{"compound": "ScRh4CuAl2", "space_group": "P4/mmm", "method": "r2SCAN", "average volume per atom [A^3/atom]": 13.8}